Calculated properties

MgSn₂O₃ (Pnma), native tin interstitial by DD-RSH-CAM (remark: further charges may be stable) -> transition level above valence band (+4/+2) 0.23 eV, transition level below conduction band (+4/+2) 1.66 eV, transition level above valence band (+2/0) 1.15 eV, transition level below conduction band (+2/0) 0.74 eV
Sr₂TaN₃ (C2/c), tungsten at the tantalum position by r²SCAN with HSE06 band edges -> transition level above valence band (+1/0) 2.60 eV, transition level below conduction band (+1/0) 0.91 eV
PbCl2-type calcium difluoride, lithium interstitial defect by DD-RSH-CAM (remark: further charges may be stable) -> transition level above valence band (+1/0) 12.07 eV, transition level below conduction band (+1/0) 1.56 eV
spinel Y2MgS4 (Fd-3m), Cl on S's site by r²SCAN with HSE06 band edges (remark: further charges may be stable) -> transition level above valence band (+1/0) 2.74 eV, transition level below conduction band (+1/0) 0.04 eV
diamond cubic Si (Fd-3m), Au on Si's site next to Ga on Si's site by HSE06 (remark: at or just beyond a band edge in HSE06) -> transition level above valence band (+2/+1) -0.10 eV, transition level below conduction band (+2/+1) 1.24 eV
MoTeO₆ (R3̄), cobalt at the molybdenum position by r²SCAN with HSE06 band edges (remark: further charges may be stable) -> transition level above valence band (+2/-1) 1.33 eV, transition level below conduction band (+2/-1) 1.54 eV, transition level above valence band (-1/-2) 1.52 eV, transition level below conduction band (-1/-2) 1.36 eV, transition level above valence band (-2/-3) 2.38 eV, transition level below conduction band (-2/-3) 0.50 eV
K₃AlAs₂ (P1̄), arsenic vacancy, site multiplicity 2, Wyckoff letter i, coordinates 0.13, 0.91, 0.54 by r²SCAN+rVV10 with HSE06 band edges (remark: further charges may be stable) -> transition level above valence band (+3/+2) 0.13 eV, transition level below conduction band (+3/+2) 1.02 eV, transition level above valence band (+2/+1) 0.56 eV, transition level below conduction band (+2/+1) 0.59 eV, transition level above valence band (+1/0) 1.12 eV, transition level below conduction band (+1/0) 0.03 eV
HgGa₄As₄Se (R3m), lithium at the mercury position by r²SCAN+rVV10 with HSE06 band edges -> transition level above valence band (0/-1) 0.02 eV, transition level below conduction band (0/-1) 0.96 eV
Ba₂BiSbO₆ (C2/m), bismuth-on-barium antisite by r²SCAN with HSE06 band edges (remark: further charges may be stable) -> transition level above valence band (+1/0) 2.04 eV, transition level below conduction band (+1/0) 0.77 eV
Zn2P2S6 (C2/m), As on S's site, site 8j at 0.25 0.33 0.25 by HSE06 -> transition level above valence band (+3/+1) 0.69 eV, transition level below conduction band (+3/+1) 2.49 eV, transition level above valence band (+1/0) 0.79 eV, transition level below conduction band (+1/0) 2.39 eV, transition level above valence band (0/-1) 1.20 eV, transition level below conduction band (0/-1) 1.98 eV
amorphous ZnSnO3, electrons trapped by the film itself, mean over sites by r2SCAN (remark: the same calculation in HSE06 failed its lab check; a learned potential made the glass; only 1 of 6 sites gave a value) -> transition level above valence band (0/-2) 2.23 eV
Ba₂ZnSb₂ (Ibam), oxygen at the antimony position by r²SCAN+rVV10 with HSE06 band edges (remark: further charges may be stable) -> transition level above valence band (+1/-1) 0.50 eV, transition level below conduction band (+1/-1) 0.30 eV
GaPSeS₃ (P1), sulfur vacancy, crystallographic site 1a located at 0.36, 0.86, 0.26 by DD-RSH-CAM -> transition level above valence band (-1/-2) 2.93 eV, transition level below conduction band (-1/-2) 0.74 eV
CaSc2O4 (Cmcm), Sc vacancy by r²SCAN with HSE06 band edges (remark: further charges may be stable) -> transition level above valence band (-2/-3) 1.84 eV, transition level below conduction band (-2/-3) 2.65 eV
Ba3Sn2 (P43212), N on Sn's site by HSE06 -> transition level above valence band (+1/-1) 0.53 eV, transition level below conduction band (+1/-1) 0.22 eV
calcite-type magnesium carbonate, aluminum at the magnesium position by HSE06 (remark: further charges may be stable) -> transition level above valence band (+1/0) 6.77 eV, transition level below conduction band (+1/0) 0.40 eV
A-type Y2O3 (P-3m1), interstitial O by DD-RSH-CAM -> transition level above valence band (+2/0) 0.81 eV, transition level below conduction band (+2/0) 6.20 eV, transition level above valence band (0/-2) 3.62 eV, transition level below conduction band (0/-2) 3.39 eV
3C-carborundum (F4̄3m), pair made of a hydrogen interstitial defect and a carbon vacancy by HSE06 -> transition level above valence band (+1/0) 2.06 eV, transition level below conduction band (+1/0) 0.17 eV
CuInZrSe₃ (Cmcm), magnesium at the copper position by DD-RSH-CAM -> transition level above valence band (+1/0) 0.70 eV, transition level below conduction band (+1/0) 0.00 eV
Mg(NH₃)₂Cl₂ (diamminemagnesium chloride) (C2/m), chlorine vacancy by r²SCAN+rVV10 with HSE06 band edges (remark: The perfect crystal gains by a distortion that a defect or a carrier set off in another calculation, so it is probably unstable at 0 K, and these numbers are for the undistorted form) -> transition level above valence band (+1/0) 4.69 eV, transition level below conduction band (+1/0) 1.68 eV, transition level above valence band (0/-1) 5.57 eV, transition level below conduction band (0/-1) 0.80 eV
HfZrO4 (Pc), Si on Hf's site next to Si on Hf's site, an ordered alloy by PBE0 (remark: some electrons of Si_Hf–Si_Hf(-2) may be the host's own) -> transition level above valence band (0/-2) 5.19 eV
tetragonal germanium oxide, fluorine at the oxygen position by DD-RSH-CAM -> transition level above valence band (+1/0) 5.11 eV, transition level below conduction band (+1/0) 0.02 eV
CsPrS₂ (R3̄m), native cesium interstitial by HSE06 (remark: 4f levels left out) -> transition level above valence band (+1/0) 2.96 eV, transition level below conduction band (+1/0) 0.04 eV
wolframite-type scandium orthotantalate (P2/c), scandium-on-tantalum antisite by HSE06 (remark: further charges may be stable) -> transition level above valence band (+3/+2) 0.48 eV, transition level below conduction band (+3/+2) 5.34 eV, transition level above valence band (+2/0) 1.09 eV, transition level below conduction band (+2/0) 4.73 eV, transition level above valence band (0/-1) 1.23 eV, transition level below conduction band (0/-1) 4.59 eV